Simulation summary

Ru3Co2Al5 (P2/m) | r²SCAN | conventional cell volume 125.5 Å³ | number of formula units Z 1
V2RuNiSn2 (I-42d) | r2SCAN+rVV10 | volume of the conventional unit cell 411.0 Å³ | number of atoms in the cell 24
Co2Ga2Sn (P-3m1) | GGA-PBEsol | unit cell volume (5 atoms) 73.26 Å³
Na3U2PuN6 (C2/m) | r²SCAN | unit cell volume (24 atoms) 359.0 Å³
Cr3TlB4 (Pmmm) | GGA-PBE | volume of the conventional unit cell (8 atoms) 80.67 Å³ | volume per atom 10.08 Å³
rock-salt ZnS (Fm-3m) | PBE+D3(BJ) | volume of the conventional unit cell (Z = 4) 127.7 Å³ | volume per atom 15.96 Å³
HfTiSi (R3m) | PET-OMat-S (machine-learned potential) | cell volume (hexagonal axes) 173.4 Å³ | number of formula units Z 3 | volume per atom 19.27 Å³
YHfPt6 (P4/mmm) | MACE-MPA-0 (machine-learned potential) | cell volume (8 atoms) 136.3 Å³ | volume per atom 17.03 Å³
AgAuPbO2 (C2/c) | MACE-MPA-0 (machine-learned potential) | volume of the conventional unit cell 371.5 Å³ | number of formula units Z 4
Ti4AlGaC2 (P-6m2) | GGA-PBEsol | unit cell volume 107.8 Å³ | number of formula units Z 1
TiNiPb (Cmcm) | PET-OMat-S (machine-learned potential) | unit-cell volume (12 atoms) 203.0 Å³
Ba2CuAgSb2 (P-6m2) | HSE | volume of the conventional unit cell (6 atoms) 184.9 Å³
MnRhCoSi (F-43m) | GGA-PBEsol | volume of the unit cell (Z = 4) 191.2 Å³
Ga3PAs2 (Cm) | GFN1-xTB (tight binding) | cell volume 562.6 Å³ | number of atoms in the cell 24 | volume per atom 23.44 Å³
PtPd3 (Cmmm) | r²SCAN | volume of the unit cell 119.8 Å³ | number of atoms in the cell 8
NbTaMo7 (Fmm2) | HSE | volume of the conventional unit cell (Z = 4) 572.2 Å³
DyRu2B2 (Fddd) | GGA-PBE | unit cell volume (Z = 8) 574.8 Å³
orthorhombic SiAs2 | r2SCAN+D4 | unit cell volume 562.6 Å³ | number of formula units Z 8
ScSb2InO6 (R3) | GGA-PBEsol | unit-cell volume (hexagonal axes, Z = 3) 442.3 Å³
Ca2SnS3 (Immm) | r²SCAN | unit-cell volume (12 atoms) 285.8 Å³
Cd4ZnSe3S2 (C2) | PET-OMat-S (machine-learned potential) | unit cell volume 539.3 Å³ | number of formula units Z 2 | volume per atom 26.96 Å³
WMn16Rh15Si16 (Cm) | r²SCAN | unit cell volume 1339 Å³ | number of atoms in the cell 96 | volume per atom 13.95 Å³
C6H9N7O3 (P-1) | r2SCAN+rVV10 | unit-cell volume (Z = 2) 448.0 Å³
AuLi (P2_13) | vdW-DF-cx | unit cell volume (Z = 4) 120.9 Å³
Sc5Sb4Te (I4/m) | SOGGA | cell volume 484.7 Å³ | number of formula units Z 2
TiNbBi (P4/nmm) | GGA-PBEsol | unit cell volume (6 atoms) 115.4 Å³ | volume per atom 19.23 Å³
LaVS4 (P-1) | r2SCAN+rVV10 | unit-cell volume (Z = 12) 1513 Å³
Yb3Ni7B2 (R-3m) | r²SCAN | unit-cell volume (hexagonal axes, Z = 3) 462.2 Å³
Ag2Co2AlGaO6 (Pmm2) | GGA-PBE (remark: not the ground state) | volume of the unit cell 140.2 Å³ | number of formula units Z 1
NaGaSe2S (Cm) | rSCAN | unit cell volume 236.6 Å³ | number of formula units Z 2
Na2LiP (P6_3/mmc) | r²SCAN | cell volume V 159.8 Å³ | number of formula units Z 2 | volume per atom 19.98 Å³
MgHgSe2 (Pmn2_1) | r²SCAN | cell volume V (8 atoms) 222.6 Å³